DFT results

DFT-r2SCAN run on CaRhO₆Br [P312] (remark: doubtful) finished: ε∞ (isotropic average) = 8.377, mean long-wavelength refractive index = 2.894
AK13 run on Cu₂CdSiS₄ [I-42m] finished: ε∞ (isotropic average) = 6.031, mean long-wavelength refractive index = 2.456
DFT-r2SCAN run on Li3ClI2 [Imm2] finished: ε∞ (isotropic average) = 2.899, mean long-wavelength refractive index = 1.702
EV93 run on ordered Cd₀.₅Hg₀.₅C₂N₂Se₂ [I-4] finished: ε∞ (isotropic average) = 3.527, mean long-wavelength refractive index = 1.878, double refraction (ne − no) = -0.142